We ran VASP (PBEsol) on a diamond (C) crystal grown at a temperature of 1700 °C with 10^18.4 beryllium atoms per cubic centimeter and found that its supersaturation in energy terms is 2.89 eV.
When GaAs grown at 600 °C (anion share 0.5) with Be at a doping level of 10^18.5 cm⁻³ is calculated with HSE (33% exact exchange) defect and phase energies with PBEsol corrections in mass action, the supersaturation in energy terms is -0.368 eV.
When zinc-doped GaP with a dopant concentration of 10^18.8 cm⁻³, annealed at 550 °C after growth at 1000 °C, an anion share of 0.45 and a hydrogen partial pressure of 10^−1 bar is calculated with HSE (33% exact exchange) defect and phase energies in mass action, the supersaturation in energy terms is -0.333 eV.
When a diamond (C) crystal grown at a temperature of 900 °C with 10^18.8 beryllium atoms per cubic centimeter is calculated with VASP (PBEsol), the supersaturation in energy terms is 3.57 eV.
We ran HSE (33% exact exchange) defect and phase energies in mass action on GaAs, doped with 10^18.5 cm⁻³ Zn, grown at 850 °C with anion share 0 and found that its supersaturation in energy terms is -0.309 eV.
When CuGaS2:Zn ([Zn] = 10^18 cm⁻³, growth temperature 900 °C, anion share 1, Cu share 1) is calculated with our DFT code (r²SCAN), the supersaturation in energy terms is -0.811 eV.